First-principles data

According to r2SCAN+rVV10, C13H12Cl2N4OPb in P-1 has an elastic tensor component C44 of 23.1 GPa, an elastic tensor component C55 of 9.8 GPa, an elastic tensor component C66 of 7.4 GPa, an elastic tensor component C14 of -5.6 GPa, an elastic tensor component C15 of 4.5 GPa and an elastic tensor component C16 of -5.0 GPa. According to DFT-r2SCAN, hilgardite-type Sr₂B₅O₉Cl has an elastic tensor component C11 of 140 GPa, an elastic tensor component C12 of 16.6 GPa, an elastic tensor component C13 of 35.4 GPa, an elastic tensor component C22 of 137 GPa, an elastic tensor component C23 of 52.0 GPa and an elastic tensor component C33 of 209 GPa. At the r2SCAN+rVV10 level, BaMg2ZnSe4 in Cmcm shows an elastic tensor component C11 of 111 GPa, an elastic tensor component C12 of 38.8 GPa, an elastic tensor component C13 of 31.4 GPa, an elastic tensor component C22 of 96.8 GPa, an elastic tensor component C23 of 31.2 GPa and an elastic tensor component C33 of 83.9 GPa. At the r2SCAN+rVV10 level, C₄H₈Br₄O₂Sn in Pbcn, orthorhombic shows an elastic tensor component C11 of 19.6 GPa, an elastic tensor component C12 of 10.4 GPa, an elastic tensor component C13 of 12.5 GPa, an elastic tensor component C22 of 24.1 GPa, an elastic tensor component C23 of 12.2 GPa and an elastic tensor component C33 of 31.7 GPa. According to DFT-r2SCAN, Ru₅Rh in Cm, monoclinic has an elastic tensor component C44 of 187 GPa, an elastic tensor component C55 of 206 GPa, an elastic tensor component C66 of 177 GPa, an elastic tensor component C15 of -37.8 GPa, an elastic tensor component C25 of 4.9 GPa and an elastic tensor component C35 of 5.7 GPa. At the DFT-r2SCAN level, Sc4BiP3 in P63/mmc shows an elastic tensor component C11 of 144 GPa, an elastic tensor component C12 of 63.3 GPa, an elastic tensor component C13 of 63.1 GPa, an elastic tensor component C33 of 155 GPa and an elastic tensor component C44 of 71.5 GPa. At the r2SCAN+rVV10 level, Hg3ZrS2Cl6 in P21/c shows an elastic tensor component C46 of -4.3 GPa. At the DFT-r2SCAN level, Zr8Fe2Zn in C2/m shows an elastic tensor component C44 of 39.0 GPa, an elastic tensor component C55 of 24.2 GPa, an elastic tensor component C66 of 41.7 GPa, an elastic tensor component C15 of -2.1 GPa, an elastic tensor component C25 of -6.9 GPa and an elastic tensor component C35 of -3.8 GPa. According to DFT-r2SCAN, ZrNbIr₆ in P4/mmm, tetragonal has an elastic tensor component C11 of 501 GPa, an elastic tensor component C12 of 221 GPa, an elastic tensor component C13 of 217 GPa, an elastic tensor component C33 of 500 GPa, an elastic tensor component C44 of 237 GPa and an elastic tensor component C66 of 242 GPa. At the DFT-r2SCAN level, LaAcO2Te in I4mm shows an elastic tensor component C11 of 148 GPa, an elastic tensor component C12 of 36.9 GPa, an elastic tensor component C13 of 38.6 GPa, an elastic tensor component C33 of 100 GPa, an elastic tensor component C44 of 20.5 GPa and an elastic tensor component C66 of 48.9 GPa. According to r2SCAN+rVV10, La₃ScTe₄ in Cmmm, orthorhombic has an elastic tensor component C11 of 96.5 GPa, an elastic tensor component C12 of 15.5 GPa, an elastic tensor component C13 of 75.7 GPa, an elastic tensor component C22 of 154 GPa, an elastic tensor component C23 of 14.9 GPa and an elastic tensor component C33 of 93.9 GPa. According to DFT-r2SCAN, Pb₃GeO₅ in P2₁, monoclinic has an elastic tensor component C44 of 26.4 GPa, an elastic tensor component C55 of 27.7 GPa, an elastic tensor component C66 of 32.9 GPa, an elastic tensor component C15 of 2.8 GPa, an elastic tensor component C25 of 2.3 GPa and an elastic tensor component C35 of 0.2 GPa. At the r2SCAN+rVV10 level, C₁₂H₃₂N₂O₉ in C2, monoclinic shows an elastic tensor component C44 of 4.8 GPa, an elastic tensor component C55 of 9.4 GPa, an elastic tensor component C66 of 9.1 GPa, an elastic tensor component C15 of 1.5 GPa, an elastic tensor component C25 of 1.6 GPa and an elastic tensor component C35 of -2.5 GPa. According to DFT-r2SCAN, Mg₃Ni₄Ga₂ in C2/m, monoclinic has an elastic tensor component C44 of 56.1 GPa, an elastic tensor component C55 of 26.1 GPa, an elastic tensor component C66 of 37.7 GPa, an elastic tensor component C15 of 5.8 GPa, an elastic tensor component C25 of 8.1 GPa and an elastic tensor component C35 of 3.4 GPa. According to DFT-r2SCAN, beta-Li₂SnO₃ has an elastic tensor component C44 of 43.2 GPa, an elastic tensor component C55 of 41.6 GPa, an elastic tensor component C66 of 83.1 GPa, an elastic tensor component C15 of -25.8 GPa, an elastic tensor component C25 of 30.0 GPa and an elastic tensor component C35 of 2.0 GPa. According to DFT-r2SCAN, Cu₃SiS₄ in Pmn2₁, orthorhombic has an elastic tensor component C44 of 28.8 GPa, an elastic tensor component C55 of 30.5 GPa and an elastic tensor component C66 of 28.7 GPa. According to r2SCAN+rVV10, C7H11NO3S in Cc has an elastic tensor component C46 of -0.4 GPa. At the DFT-r2SCAN level, Ru3Al2Si3 in P-1 shows an elastic tensor component C45 of -0.3 GPa, an elastic tensor component C46 of 7.5 GPa and an elastic tensor component C56 of 5.0 GPa. According to r2SCAN+U, SnV(PO₄)₂ in P2₁/m, monoclinic has an elastic tensor component C11 of 116 GPa, an elastic tensor component C12 of 24.4 GPa, an elastic tensor component C13 of 34.9 GPa, an elastic tensor component C22 of 135 GPa, an elastic tensor component C23 of 3.0 GPa and an elastic tensor component C33 of 118 GPa. At the DFT-r2SCAN level, Mg₇InGa₅ in Imm2, orthorhombic shows an elastic tensor component C11 of 75.0 GPa, an elastic tensor component C12 of 41.6 GPa, an elastic tensor component C13 of 36.1 GPa, an elastic tensor component C22 of 68.0 GPa, an elastic tensor component C23 of 35.9 GPa and an elastic tensor component C33 of 65.2 GPa. At the DFT-r2SCAN level, LaRhPtP2 in P4/nmm shows an elastic tensor component C11 of 224 GPa, an elastic tensor component C12 of 119 GPa, an elastic tensor component C13 of 117 GPa, an elastic tensor component C33 of 237 GPa, an elastic tensor component C44 of 81.2 GPa and an elastic tensor component C66 of 67.3 GPa. According to DFT-r2SCAN, CaLa₂Pd₂ in P4/mbm, tetragonal has an elastic tensor component C11 of 59.3 GPa, an elastic tensor component C12 of 53.9 GPa, an elastic tensor component C13 of 48.2 GPa, an elastic tensor component C33 of 81.0 GPa, an elastic tensor component C44 of 16.3 GPa and an elastic tensor component C66 of 18.3 GPa. At the r2SCAN+rVV10 level, ZrVSe₄ in C2/m, monoclinic shows an elastic tensor component C44 of 32.3 GPa, an elastic tensor component C55 of 23.7 GPa, an elastic tensor component C66 of 13.2 GPa, an elastic tensor component C15 of -9.6 GPa, an elastic tensor component C25 of -2.5 GPa and an elastic tensor component C35 of -21.7 GPa. At the r2SCAN+rVV10 level, C8H6Cl2Cu2N4 in P21/c shows an elastic tensor component C46 of -4.3 GPa.